Crystal	Symmetry	System	Functional	Average screening-induced shift of the platinum 4f7/2 level [eV]
Mg2PtSi	P63/mmc	element: Pt	r²SCAN	0.80